First-principles data

Bi₃ZnBa₂ [Pmm2] / r2SCAN+rVV10 / color coordinate L* 74 / a* coordinate in CIELAB color space 0.00 / CIE 1976 b* coordinate 0.00 / CIELAB chroma 1
Sn₄BiTe₇ [P3̄m1] / r2SCAN+rVV10 / color coordinate L* 79 / a* coordinate in CIELAB color space 1 / CIE 1976 b* coordinate -3 / CIELAB chroma 3
Ru₂CaCP [Cmcm] / r2SCAN / color coordinate L* 72 / a* coordinate in CIELAB color space -1 / CIE 1976 b* coordinate -1 / CIELAB chroma 1
CoVTi₂ [Fm3̄m] / r2SCAN / color coordinate L* 79 / a* coordinate in CIELAB color space -1 / CIE 1976 b* coordinate -2 / CIELAB chroma 2
AlPt₄Si₃ [Pm] / r2SCAN / color coordinate L* 72 / a* coordinate in CIELAB color space 1 / CIE 1976 b* coordinate -3 / CIELAB chroma 3
BaAg5Ga7 [Imm2] / r2SCAN / color coordinate L* 86 / a* coordinate in CIELAB color space 0.00 / CIE 1976 b* coordinate 0.00 / CIELAB chroma 0.00
PtIr₂Rh [P4mm] / r2SCAN / color coordinate L* 91 / a* coordinate in CIELAB color space 0.00 / CIE 1976 b* coordinate 2 / CIELAB chroma 2
Ca3Pt9GeB2 [P-3m1] / r2SCAN / color coordinate L* 82 / a* coordinate in CIELAB color space -5 / CIE 1976 b* coordinate 6 / CIELAB chroma 8
SrCaMgGa [F-43m] / r2SCAN / color coordinate L* 84 / a* coordinate in CIELAB color space -3 / CIE 1976 b* coordinate -3 / CIELAB chroma 4
Hf6MnIr5 [Immm] / r2SCAN / color coordinate L* 73 / a* coordinate in CIELAB color space 4 / CIE 1976 b* coordinate 3 / CIELAB chroma 5
Zn₅Y₂Si [Cmcm] / r2SCAN / color coordinate L* 77 / a* coordinate in CIELAB color space 4 / CIE 1976 b* coordinate 2 / CIELAB chroma 5
Al₂AgMgSc₄ [R3̄m] / r2SCAN / color coordinate L* 79 / a* coordinate in CIELAB color space -1 / CIE 1976 b* coordinate 4 / CIELAB chroma 4
AuRh₄La₂Ge₃ [P4̄m2] / r2SCAN / color coordinate L* 77 / a* coordinate in CIELAB color space 0.00 / CIE 1976 b* coordinate 2 / CIELAB chroma 2
ordered TaW₀.₈Mo₀.₂ [P4/mmm] / r2SCAN / color coordinate L* 75 / a* coordinate in CIELAB color space 4 / CIE 1976 b* coordinate 0.00 / CIELAB chroma 4
Mn₂BaC₂ [I4/mmm] / r2SCAN / color coordinate L* 69 / a* coordinate in CIELAB color space 4 / CIE 1976 b* coordinate 6 / CIELAB chroma 7
Pd₅GeAs [P4/mmm] / r2SCAN / color coordinate L* 84 / a* coordinate in CIELAB color space -1 / CIE 1976 b* coordinate 8 / CIELAB chroma 8
CuRhFe₂ [P4/mmm] / r2SCAN / color coordinate L* 83 / a* coordinate in CIELAB color space 2 / CIE 1976 b* coordinate 5 / CIELAB chroma 5
HfIrCuIn [F-43m] / r2SCAN / color coordinate L* 68 / a* coordinate in CIELAB color space 9 / CIE 1976 b* coordinate -12 / CIELAB chroma 16
Pd₈Y [I4/mmm] / r2SCAN / color coordinate L* 80 / a* coordinate in CIELAB color space 1 / CIE 1976 b* coordinate 9 / CIELAB chroma 9
Fe3Pd2 [P4/mmm] / r2SCAN / color coordinate L* 81 / a* coordinate in CIELAB color space 2 / CIE 1976 b* coordinate 2 / CIELAB chroma 3
Pt₂Y₂Ge [C2/c] / r2SCAN / color coordinate L* 76 / a* coordinate in CIELAB color space -2 / CIE 1976 b* coordinate 10 / CIELAB chroma 10
SrPtSb-type PtBaAs / r2SCAN+rVV10 / color coordinate L* 77 / a* coordinate in CIELAB color space 0.00 / CIE 1976 b* coordinate 16 / CIELAB chroma 16
NiZrHfP [P2₁/m] / r2SCAN / color coordinate L* 71 / a* coordinate in CIELAB color space 4 / CIE 1976 b* coordinate 1 / CIELAB chroma 4
GaCrMo [I4mm] / r2SCAN / color coordinate L* 79 / a* coordinate in CIELAB color space 0.00 / CIE 1976 b* coordinate 3 / CIELAB chroma 3
Ti₃BO [Cmcm] / r2SCAN / color coordinate L* 75 / a* coordinate in CIELAB color space 1 / CIE 1976 b* coordinate 0.00 / CIELAB chroma 1
rock-salt YbS [Fm-3m] / r2SCAN / color coordinate L* 49 / a* coordinate in CIELAB color space 7 / CIE 1976 b* coordinate 8 / CIELAB chroma 10
CaYPd4 [F-43m] / r2SCAN / color coordinate L* 79 / a* coordinate in CIELAB color space 2 / CIE 1976 b* coordinate 2 / CIELAB chroma 2
Re₃U₅C₈ [P4/mbm] / r2SCAN / color coordinate L* 74 / a* coordinate in CIELAB color space 2 / CIE 1976 b* coordinate 2 / CIELAB chroma 2
AuIr₃La₂Ge₄ [P4̄m2] / r2SCAN / color coordinate L* 72 / a* coordinate in CIELAB color space 5 / CIE 1976 b* coordinate 4 / CIELAB chroma 6
CuHf₂As₃ [P4̄m2] / r2SCAN / color coordinate L* 75 / a* coordinate in CIELAB color space -2 / CIE 1976 b* coordinate 9 / CIELAB chroma 9
RhCaSi [P2₁/c] / r2SCAN / color coordinate L* 74 / a* coordinate in CIELAB color space 5 / CIE 1976 b* coordinate -2 / CIELAB chroma 5
AuCuSr [P6̄m2] / r2SCAN / color coordinate L* 75 / a* coordinate in CIELAB color space 4 / CIE 1976 b* coordinate 0.00 / CIELAB chroma 4